Q: What does r2SCAN give for ordered Rb0.5Li0.5F in C2/c, #15?
A: The B0 is 36 GPa.

Q: What does r2SCAN give for LaAs3 in C2/m, #12?
A: The B0 is 68 GPa.

Task: estimate the r2SCAN result for CsNp(SO4)2 in P21/c, #14.
Answer: B0 32 GPa

Q: What does r2SCAN+U give for CsTlTi4V6O24 in P21, #4?
A: The B0 is 76 GPa.

Task: estimate the r2SCAN result for CrPd5Au2 in I4/mmm.
Answer: B0 170 GPa

Task: estimate the PET-OMAD-S (machine-learned potential) result for BaCaZnAg in Amm2, #38.
Answer: B0 25 GPa

Task: estimate the r2SCAN result for Hf2NbC2 in C2/c, #15.
Answer: B0 196 GPa

Task: estimate the MACE-MPA-0 (machine-learned potential) result for Gd4BiSbO4 in P4/mmm, #123 (1 + 1 superlattice).
Answer: B0 73 GPa

Q: What does r2SCAN give for Nb2FePdSn2 in I-42d, #122?
A: The B0 is 160 GPa.

Q: What does r2SCAN give for VAl2 in I41/amd, #141?
A: The B0 is 135 GPa.

Q: What does r2SCAN give for Pd6InAs in P4/mmm, #123?
A: The B0 is 167 GPa.

Q: What does r2SCAN give for Ti5Ga3O in P63/mcm, #193?
A: The B0 is 144 GPa.

Task: estimate the r2SCAN result for Zr3Al5 in Cmcm, #63.
Answer: B0 112 GPa

Task: estimate the r2SCAN+rVV10 result for La6BiP2S3 in C2/m.
Answer: B0 75 GPa

Experiment gives HgTe (4-coordinated) a bulk modulus of 42.3 GPa.
Task: estimate the r2SCAN+rVV10 result for rock-salt HgTe in Fm-3m.
Answer: B0 59 GPa

Task: estimate the r2SCAN result for Sc2IrPtAl4 in Amm2.
Answer: B0 123 GPa